When Al5 Ga1 O9(100) (C2/m) is calculated with the study of adsorption in HSE06 (starting from r2SCAN's structures), the energy of fluorine adsorption with the Heyd–Scuseria–Ernzerhof (HSE06) functional is 2.90 eV.
We ran the study of adsorption in HSE06 (starting from r2SCAN's structures) on the (001) surface of SrZnO2 (Pnma) and found that its energy of fluorine adsorption with the Heyd–Scuseria–Ernzerhof (HSE06) functional is 0.321 eV.